DFT results

r²SCAN gives orthorhombic BiSbTi [Fmmm, no. 69] an E_hull of 103 meV/atom, a cohesive energy E_c of 3.45 eV/atom, a D(E_F) of 0.29 per eV per atom, a bare electronic specific heat coefficient γ of 2.07 mJ/(mol K²), a density of 9.13 g/cm3 and a heat of formation with spin-orbit effects included of -0.248 eV/atom.

a learned potential, harmonic, on a structure that the potential relaxed and DFT didn't gives cubic BRh [F-43m, no. 216] a MLIP ratio of the top to the bottom of the first phonon gap (1 if gapless) of 2.17, a MLIP zero-point energy E_ZPE of 66.3 meV/atom and a S_vib (298 K, MLIP) of 47.2 J/(mol K).

PBEsol+DMFT gives orthorhombic AlCo2Nd2 [Immm, no. 71] (pressurized to 5 GPa) an electronic specific heat coefficient of 10.395 mJ/(mol K²).

r²SCAN+U gives triclinic Ca2Cl2NiO10Te4 [P-1, no. 2] a vibrational entropy at 50 K of 49 J/(mol K), a vibrational entropy at 100 K of 148 J/(mol K), a vibrational entropy at 200 K of 329 J/(mol K), a vibrational entropy at 298 K of 469 J/(mol K), a vibrational entropy at 600 K of 762 J/(mol K) and a vibrational entropy at 1000 K of 994 J/(mol K).

PBEsol+DMFT gives triclinic S2Se2TeTi [P-1, no. 2] an electronic specific heat coefficient of 0.318 mJ/(mol K²).

r²SCAN predicts that orthorhombic Si3Sr3Zn2 [Cmcm, no. 63] has an E_hull of 81 meV/atom, a cohesive energy E_c of 3.24 eV/atom, a D(E_F) of 0.50 per eV per atom, a bare electronic specific heat coefficient γ of 9.52 mJ/(mol K²) and a density of 3.99 g/cm3.

r²SCAN gives orthorhombic Ga2Pt3Sr3 [Pnma, no. 62] an E_hull of 0.0 meV/atom, a cohesive energy E_c of 4.45 eV/atom, a D(E_F) of 0.27 per eV per atom, a bare electronic specific heat coefficient γ of 5.12 mJ/(mol K²), a density of 8.56 g/cm3 and a heat of formation with spin-orbit effects included of -0.901 eV/atom.

r²SCAN+rVV10 predicts that Sr8P2N3 [C2/m] has an E_hull of 98 meV/atom, a cohesive energy E_c of 3.75 eV/atom, a D(E_F) of 0.10 per eV per atom, a bare electronic specific heat coefficient γ of 3.1 mJ/(mol K²) and a density of 3.65 g/cm3.

PBEsol+DMFT predicts that tetragonal Cr2La3N6 [I4/mmm, no. 139] has an electronic specific heat coefficient of 22.56 mJ/(mol K²).

r²SCAN gives rhombohedral Cr3Mg2NiS8 [R-3m, no. 166] a constant-volume heat capacity at 50 K of 46 J/(mol K), a constant-volume heat capacity at 100 K of 147 J/(mol K), a constant-volume heat capacity at 200 K of 266 J/(mol K), a constant-volume heat capacity at 298 K of 307 J/(mol K), a constant-volume heat capacity at 600 K of 337 J/(mol K) and a constant-volume heat capacity at 1000 K of 344 J/(mol K).

PBEsol+DMFT predicts that trigonal CN3Ta2V2 [P3m1, no. 156] has an electronic specific heat coefficient of 22.024 mJ/(mol K²).

PBEsol+DMFT predicts that orthorhombic Al4Pt2TaTi [Pmm2, no. 25] has an electronic specific heat coefficient of 15.320 mJ/(mol K²).

r²SCAN predicts that Ba2Pd4Ge3As [P-4m2] has an E_hull of 65 meV/atom, a cohesive energy E_c of 4.21 eV/atom, a D(E_F) of 0.48 per eV per atom, a bare electronic specific heat coefficient γ of 11.3 mJ/(mol K²) and a density of 7.78 g/cm3.

r²SCAN, quasi-harmonic to first order, at constant pressure, with the electrons' part, if any predicts that orthorhombic CuIr2Sm2 [Immm, no. 71] has a r2SCAN isobaric heat capacity at 300 K of 126.0 J/(mol K).

r²SCAN predicts that Fe-doped NiSn (Fe on 2/10 Ni sites) has a volume change relative to the constituent elements of -9.39 %, a formation enthalpy of -0.1790 eV/atom and an energy relative to the lowest-energy decomposition products of 0.0472 eV/atom.

PBEsol+DMFT predicts that trigonal CCr4PZn2 [P-3m1, no. 164] has an electronic specific heat coefficient of 32.872 mJ/(mol K²).